With DFT-r2SCAN, we obtain for the (10$\bar{1}$1) surface of Sc$_{3}$As$_{2}$Te [P6$_{3}$/mmc, no. 194] (terminated by Te (out of AsTe), with 2 Sc (out of 3 Sc), Sc, As (out of AsTe) and As beneath) a work function Φ of 3.56 eV. Calculations on the (101) surface of Ir$_{2}$CuO$_{6}$ [P4$_{2}$/mnm, no. 136] (terminated by half a plane of Cu, with O beneath) with DFT-r2SCAN yield a work function Φ of 6.36 eV.